Simulation summary

[r2SCAN] orthorhombic CaZn2Ti2O7 (calcium zinc titanium oxide) (space group Imm2) (remark: signs depend on the cell's orientation): piezoelectric modulus e15 = 0.83 C/m², piezoelectric modulus e24 = 0.81 C/m², piezoelectric modulus e31 = -0.11 C/m², piezoelectric modulus e32 = 0.27 C/m², piezoelectric modulus e33 = 1.42 C/m²
[r²SCAN and HSE06] Mn(BH4)2 (space group P-4n2) (remark: signs depend on the cell's orientation): piezoelectric modulus e15 = 0.02 C/m², piezoelectric modulus e31 = 0.01 C/m²
[r2SCAN] Ag2CdZn3Ga2S8 (space group P1) (remark: signs depend on the cell's orientation): piezoelectric modulus e21 = -0.01 C/m², piezoelectric modulus e22 = 0.04 C/m², piezoelectric modulus e23 = -0.09 C/m², piezoelectric modulus e24 = 0.01 C/m², piezoelectric modulus e25 = 0.00 C/m², piezoelectric modulus e26 = -0.14 C/m²
[r²SCAN+U and HSE06] rhombohedral ZnMn2SnO6 (zinc manganese tin oxide) (space group R3) (remark: signs depend on the cell's orientation): piezoelectric modulus e11 = 0.44 C/m², piezoelectric modulus e14 = -0.17 C/m², piezoelectric modulus e15 = 0.06 C/m², piezoelectric modulus e22 = -0.14 C/m², piezoelectric modulus e31 = -0.07 C/m², piezoelectric modulus e33 = 0.11 C/m²
[r²SCAN+rVV10 and r²SCAN] monoclinic AgZnInSe3 (silver zinc indium selenide) (space group Cm) (remark: signs depend on the cell's orientation): piezoelectric modulus e11 = 0.22 C/m², piezoelectric modulus e12 = -0.03 C/m², piezoelectric modulus e13 = -0.13 C/m², piezoelectric modulus e15 = -0.09 C/m², piezoelectric modulus e24 = 0.09 C/m², piezoelectric modulus e26 = -0.03 C/m²
[r2SCAN] monoclinic LaY3O6 (lanthanum yttrium oxide) (space group C2) (remark: signs depend on the cell's orientation): piezoelectric modulus e14 = 0.00 C/m², piezoelectric modulus e16 = -0.12 C/m², piezoelectric modulus e21 = -0.20 C/m², piezoelectric modulus e22 = -0.13 C/m², piezoelectric modulus e23 = -0.06 C/m², piezoelectric modulus e25 = 0.01 C/m²